Simulation summary

Crystal & Space group & Theory & Remark & Result \\
\hline
rhombohedral cadmium mercury telluride Cd$_{2}$Hg$_{3}$Te$_{5}$ & R3m & PBEsol+D3(BJ) & - & unit cell volume (hexagonal axes, 30 atoms) 1003 Å³ \\
tetragonal intermetallic Sc$_{2}$Au$_{3}$Ag & P4mm & DFT (PBEsol) & - & unit cell volume 107.2 Å³; number of formula units Z 1 \\
hexagonal rhodium palladium arsenide RhPdAs & P$\bar{6}$2m & DFT (r2SCAN) & - & unit cell volume 133.7 Å³; number of atoms in the cell 9 \\
rhombohedral Mo$_{3}$AsP$_{2}$ & R32 & DFT (PBEsol) & - & unit cell volume (hexagonal axes) 264.9 Å³; number of atoms in the cell 18 \\
CsAgF$_{3}$ perovskite & I4/mcm & DFT (PBE) & - & unit cell volume 375.6 Å³; number of atoms in the cell 20; volume per atom 18.78 Å³ \\
tetragonal FeCrGeSe$_{4}$ & P4$_{1}$22 & DFT (r2SCAN) & - & cell volume V (28 atoms) 604.5 Å³ \\
CaPt6Ga4 & P-6m2 & DFT (r2SCAN) & - & volume of the conventional unit cell (11 atoms) 180.5 Å³; volume per atom 16.41 Å³ \\
tetragonal potassium nickel selenide KNi$_{2}$Se$_{2}$ & I4/mmm & PET-MAD-S 1.6 (machine-learned potential) & - & unit cell volume 200.4 Å³; number of atoms in the cell 10; volume per atom 20.04 Å³ \\
trigonal hafnium titanium indium nitride HfTiInN & P$\bar{3}$m1 & DFT (PBEsol) & - & conventional cell volume (8 atoms) 122.2 Å³ \\
PdNiSi2 & Pmn21 & SevenNet-0 (machine-learned potential) & doubtful: it relaxed to a cell whose proportions differ from the given one's by over 8% & cell volume (8 atoms) 108.3 Å³ \\
tetragonal intermetallic Hf$_{3}$Ru$_{2}$Ni & P4/mmm & hybrid DFT (HSE06) & - & volume of the unit cell (6 atoms) 99.37 Å³ \\
Mg8AuZn2 & Immm & DFT (r2SCAN) & - & cell volume 429.0 Å³; number of atoms in the cell 22; volume per atom 19.50 Å³ \\
tetragonal intermetallic TaTi$_{2}$W$_{4}$Al & P4/mmm & DFT (r2SCAN) & - & cell volume 128.6 Å³; number of formula units Z 1; volume per atom 16.08 Å³ \\
cubic niobium phosphide & Fm$\bar{3}$m & DFT (PBE) & - & unit cell volume (Z = 4) 131.1 Å³; volume per atom 16.39 Å³ \\
Ag4SCl2 & P21/m & r²SCAN+rVV10 & - & volume of the unit cell 305.8 Å³; number of atoms in the cell 14 \\
tetragonal intermetallic TaIr$_{2}$Al$_{3}$ & P4/mmm & DFT (PBEsol) & - & volume of the conventional unit cell (6 atoms) 86.24 Å³; volume per atom 14.37 Å³ \\
orthorhombic cadmium manganese vanadium oxide Cd$_{2}$MnVO$_{6}$ & Cmcm & PBE+U & - & conventional cell volume 643.6 Å³; number of formula units Z 4 \\
monoclinic indium gallium aluminum phosphide InGa$_{2}$Al$_{3}$P$_{6}$ & Cm & DFT (PBEsol) & - & cell volume (24 atoms) 506.1 Å³; volume per atom 21.09 Å³ \\
rhombohedral intermetallic Cr$_{3}$MoRu$_{2}$ & R$\bar{3}$m & hybrid DFT (HSE06) & - & cell volume V (hexagonal axes) 228.7 Å³; number of atoms in the cell 18 \\
orthorhombic Bi$_{2}$OS$_{2}$ & Ibam & DFT (LDA) & - & unit-cell volume 419.7 Å³; number of formula units Z 4; volume per atom 20.99 Å³ \\
cubic intermetallic ScPd & Pm$\bar{3}$m & DFT (PBE) & - & cell volume V (2 atoms) 36.40 Å³ \\
rhombohedral indium aluminum oxide InAlO$_{3}$ & R3m & MACE-MPA-0 (machine-learned potential) & - & unit cell volume (hexagonal axes, 15 atoms) 168.4 Å³ \\
rhombohedral thallium erbium yttrium sulfide Tl$_{4}$ErY$_{3}$S$_{8}$ & R$\bar{3}$m & r²SCAN+rVV10 & - & conventional cell volume (hexagonal axes) 1229 Å³; number of formula units Z 3 \\
orthorhombic intermetallic Mn$_{2}$Co$_{3}$RuSn$_{2}$ & Fmmm & DFT (r2SCAN) & - & volume of the conventional unit cell 445.0 Å³; number of formula units Z 4 \\